Simulation summary

With optPBE-vdW, we obtain for NbWRu6Si4 (space group I4/mmm) an average volume per atom of 13.7 Å^3/atom. Calculations on Ba$_2$GaSiP (space group P2$_1$/m) with HSE yield a calculated lowest direct bandgap of 0.69 eV, a calculated E$_g$ (with SOC) of 0.39 eV and a calculated smallest same-k valence-to-conduction gap with SOC of 0.71 eV. Calculations on Ca$_2$OTe (space group P4/nmm) (at 300 K) with r²SCAN yield a frequency below which phonons contribute 50% of κ$_L$ of 62 cm^-1 and a frequency below which phonons contribute 90% of κ$_L$ of 243 cm^-1. With r²SCAN, we obtain for CuSi2P3 (space group Cc) a bulk modulus divided by modulus of rigidity of 1.59, a longitudinal sound velocity of 7.66 km/s, a shear wave velocity of 4.48 km/s, an average sound velocity of 4.97 km/s, a Debye temperature (Θ$_D$) of 566 K and a theoretical minimum κ$_L$ of 1.4 W m⁻¹ K⁻¹. With r²SCAN+rVV10, we obtain for ZnSnSbAs (space group I2$_1$2$_1$2$_1$) (at 600 K) a κ$_{lat}$ (a axis) of 5.3 W m⁻¹ K⁻¹, a lattice thermal conductivity along the b axis of 5.1 W m⁻¹ K⁻¹ and a c-axis phonon thermal conductivity k$_{ph}$ of 4.8 W m⁻¹ K⁻¹. With WC, we obtain for Ag$_3$Cd (space group Pm-3m) (on the lattice of Ag3In) a lowest optical-branch frequency at the BZ center (negative for an imaginary mode) of 104.6 cm^-1. With r²SCAN, we obtain for Sr$_2$MgCu$_4$Si$_3$ (space group P-4m2) an absolute value of the nuclear quadrupole coupling constant of magnesium of 6.58 MHz and a highest pure quadrupole resonance frequency of magnesium of 1.97 MHz. With r²SCAN, we obtain for PdPt$_6$In (space group P4/mmm) a reflectance at 450 nm of 62 %, a reflectance at 550 nm of 68 %, a reflectance at 633 nm of 70 % and a reflectance at 650 nm of 71 %. With r²SCAN+U, we obtain for Fe$_4$O$_3$F$_5$ (space group Cmcm) (remark: without LO-TO splitting) a top zone-centre optical mode of 712 cm^-1. With r²SCAN+rVV10, we obtain for SrSbAs (space group Pm) an average volume per atom of 28.8 Å^3/atom. With r²SCAN with HSE06 band edges, we obtain for N substituting for O in scheelite-type CaWO$_4$ a zero-phonon line (ZPL) for electron capture at q = 0 of 3.40 eV, a d$_{FC}$ (electron capture, initial charge state 0) of 0.99 eV, a mean phonon energy of the q → q − 1 electron-capture transition with q = 0 of 68 meV, a lower bound on the Huang–Rhys factor S for electron capture in charge state 0 of 14.7 and a peak photon energy emitted if electron capture by the 0 charge state is radiative of 2.41 eV. With PBE0-1/3, we obtain for Al4HfTiO10 (space group Amm2) a lowest optical-branch frequency at the BZ center (negative for an imaginary mode) of 93.26 cm^-1.